Q: What does r²SCAN shifted to the HSE06 gap give for Cs$_{3}$La$_{3}$PuO$_{8}$ (R$\bar{3}$m)?
A: The refractive index at 589 nm (across c) is 1.89 and the refractive index at 589 nm (along c) is 1.78.

Task: estimate the r2SCAN meta-GGA result for a (100)-oriented K$_{2}$SrIn$_{7}$ surface (Cmcm) (outermost layer K$_{2}$SrIn$_{7}$, subsurface K$_{2}$SrIn$_{7}$).
Answer: outer atoms move out from slab middle (Sr) -0.03 Å and outer atoms move out from slab middle (K) 0.50 Å

Task: estimate the r2SCAN meta-GGA result for the Si–vacancy complex (Si$_\text{Sc}$–V$_\text{Sc}$) in cubic scandium oxide (remark: the host may rearrange around Si_Sc–v_Sc(+2); the host may rearrange around v_Sc(+1)).
Answer: binding energy (positive if they attract) (Si_Sc(+1) + v_Sc(+1) → Si_Sc–v_Sc(+2)) 0.89 eV

Task: estimate the r2SCAN meta-GGA result for the (11-20) surface of LaRhP (P63/mmc) (8.2 Å film).
Answer: mean distance to the nearest neighbour 2.550 Å, distance between the film's outermost nuclei 6.217 Å and shortest distance between two atoms 2.281 Å

Q: What does r²SCAN+SOC give for C42H22N8O2 (C2)?
A: The r2SCAN gap with the coupling is 0.80 eV.

Q: What does r²SCAN+SOC give for hole transport in YVO$_{2}$(SeO$_{3}$)$_{2}$ (Aem2)?
A: The Seebeck coefficient at 600 K (doping 1e+18 per cm³) is 655 μV/K, the Seebeck coefficient at 600 K (doping 1e+19 per cm³) is 457 μV/K, the Seebeck coefficient at 600 K (doping 1e+20 per cm³) is 258 μV/K and the Seebeck coefficient at 600 K (doping 1e+21 per cm³) is 72 μV/K.

Q: What does r2SCAN meta-GGA give for HfCrAl$_{4}$ (Pmma)?
A: The sizes of spin moments (with spin-orbit coupling, Cr) is 1.90 μB.

Q: What does r2SCAN meta-GGA give for YBO3 (Pnma)?
A: The electron mass (along a) is 0.58 m_e, the electron mass (along c) is 0.78 m_e and the electron mass (along b) is 0.89 m_e.

Q: What does r2SCAN meta-GGA give for SrNi$_{2}$Si (Pmmn)?
A: The highest phonon frequency is 397 cm-1, the mean phonon frequency is 195 cm-1, the Debye temperature of the mean phonon frequency is 374 K, the widest phonon gap is 64 cm-1, the zero point energy is 36.3 meV/atom and the isochoric specific heat at 298 K is 0.392 J/(g K).

Q: What does r2SCAN meta-GGA give for HfTi4Bi (C2/m)?
A: The sizes of spin moments (with spin-orbit coupling, Ti) is 0.78 μB.

Task: estimate the HSE06 hybrid DFT result for a (110)-oriented Ga$_{7}$AlSb$_{8}$ surface (F$\bar{4}$3m) (outermost layer Ga$_{3}$AlSb$_{4}$, subsurface Ga$_{4}$Sb$_{4}$, from the bulk band edges).
Answer: surface electron affinity 3.91 eV

Task: estimate the HSE06 hybrid DFT result for ZnPd$_{2}$PtO$_{6}$ (Cmmm).
Answer: theoretical band gap 0.23 eV